Computed values

C18H18N2S2 (Cc, No. 9) was studied in r2SCAN+rVV10, where its hole mass (along c) equals 6.7 m_e and its hole mass (along b) equals 12 m_e.

Within r2SCAN+rVV10 with HSE06 band edges, Se on As's site in SiAs4Se8 (F-43m) is found to have a zero phonon line (hole capture at charge 0) of 0.61 eV, a relaxation energy (hole capture at charge 0) of 0.40 eV, a mean phonon energy (hole capture at charge 0) of 14 meV, a lower bound on the Huang Rhys factor (hole capture at charge 0) of 28.7 and a classical barrier to nonradiative capture (hole capture at charge 0) of 0.03 eV.

N-type conduction in NaSbP2S6 (P2_1, No. 4) was studied in HSE06 + spin-orbit coupling, where its Seebeck coefficient at 300 K (doping 1e+18 per cm³) equals -597 μV/K, its Seebeck coefficient at 300 K (doping 1e+19 per cm³) equals -399 μV/K, its Seebeck coefficient at 300 K (doping 1e+20 per cm³) equals -211 μV/K and its Seebeck coefficient at 300 K (doping 1e+21 per cm³) equals -63 μV/K.

Nb2MoIr (P4/mmm) was studied in r2SCAN, where its states at the Fermi level equals 0.74 per eV per atom.

Within r2SCAN+rVV10, Na2Ti3Te2 (I4/mmm, No. 139) is found to have a density of 4.46 g/cm³, an energy above competing phases of 205 meV/atom, a cohesive energy of 3.67 eV/atom and a states at Fermi level of 0.70 per eV per atom.

Within PBEsol, Mg2AgAlS4 (I-42m) is found to have an elastic Debye temperature of 306.7 K.

The neutral Ag vacancy in AgVF6 (C2/m, No. 12) (32-atom cell) was studied in DD-RSH-CAM, where its net spin moment of the cell equals 1 μB.

Within r2SCAN, Sc2PdGa (Pmma, No. 51) is found to have an interband ε2 (0.5 eV) of 51, an interband ε2 (0.75 eV) of 30, an interband ε2 (1 eV) of 21, an interband ε2 (1.25 eV) of 19, an interband ε2 (1.5 eV) of 20 and an interband ε2 (2 eV) of 17.

Pb4MgTi2WO12 (I4/mmm, No. 139) was studied in r2SCAN, where its field gradient Vzz (Pb) equals 1.73 ×10²¹ V/m², its field gradient's asymmetry (Pb) equals 0.79, its field gradient Vzz (Mg) equals 0.066 ×10²¹ V/m², its field gradient's asymmetry (Mg) equals 0.00, its quadrupole coupling size (Mg) equals 0.315 MHz and its highest NQR line (Mg) equals 0.095 MHz.

Within r2SCAN+D3(BJ), Ta5Pt (C2/m, No. 12) is found to have a density of states within about 0.2 eV of the Fermi level of 0.594 states/eV per atom.

Within r2SCAN, V2MoRh3 (P4/mmm, No. 123) is found to have an interband ε2 (3 eV) of 25 and an interband ε2 (5 eV) of 9.3.

Within r2SCAN+U, CsMnHP3O10 (C2, No. 5) is found to have a hole mass (along a) of 3.4 m_e and a hole mass (along b) of 3.4 m_e.

Within r2SCAN, chalcopyrite MgSiN2 is found to have a lattice constant a of 4.588 Å, a lattice constant c of 8.013 Å, a density of 3.167 g/cm³, a mean distance to the nearest neighbour of 1.835 Å, a shortest distance from N to its first shell of neighbours of 1.750 Å and a longest distance from N to its first shell of neighbours of 1.750 Å. In the lab, MgSiN2 (Pna21) shows a density of 3.12 g/cm³ (X-ray density, X-ray powder diffraction).

Ba3Te2S (Immm, No. 71) was studied in r2SCAN+rVV10, where its electrons per atom (filled shells, S 3p) equals 5.5 and its band centre from the valence band top (filled shells, S 3p) equals -1.33 eV.

Sc6BiSb2Te3 (C2/m, No. 12) was studied in r2SCAN+rVV10, where its calculated band gap equals 0.00 eV.

VCrP (P-62m, No. 189) was studied in PBEsol, where its calculated band gap equals 0.00 eV.

K4Sn4As2BiSb (I4mm, No. 107) was studied in OFR2, where its calculated band gap equals 0.00 eV.

Within r2SCAN, HfTiO4 (P2/c, No. 13) is found to have a rms displacement at 298 K (Hf, a) of 0.058 Å, a rms displacement at 298 K (Hf, b) of 0.058 Å, a rms displacement at 298 K (Hf, c) of 0.058 Å, a rms displacement at 298 K (Ti, a) of 0.058 Å, a rms displacement at 298 K (Ti, b) of 0.061 Å and a rms displacement at 298 K (Ti, c) of 0.057 Å.

Zn5S2SeTe2 (I-4m2, No. 119) was studied in Stillinger-Weber (force field), where its lowest optical phonon at the zone centre (negative if imaginary) equals 59.04 cm⁻¹.

Within DD-r2SCANH, K5H4F (R-3m, No. 166) is found to have a calculated smallest direct gap of 6.577 eV and a median energy of the optical transitions of 10.98 eV.

Within r2SCAN, Mg3AgCu2 (P4/mmm, No. 123) is found to have a lattice constant a of 3.162 Å, a lattice constant c of 9.692 Å, a density of 5.276 g/cm³ and a mean distance to the nearest neighbour of 2.733 Å.

Within r2SCAN, Cu2Ga2SeS3 (C2, No. 5) (at 600 K) is found to have a lattice thermal conductivity (a) of 4.1 W/(m K), a lattice thermal conductivity (b) of 3.8 W/(m K) and a lattice thermal conductivity (c) of 4.2 W/(m K).

Within r2SCAN+rVV10, Sr2RhAs (P21/m) is found to have a volume of 26.9 Å³/atom.

A Si atom occupying an As lattice site in Ta4Co5As5 (I-4, No. 82) (site 8g at 0.09 0.21 0.75, in the growth that favours it most) was studied in r2SCAN with HSE06 band edges (remark: further charges may be stable), where its formation energy with Fermi level in mid gap equals 0.87 eV.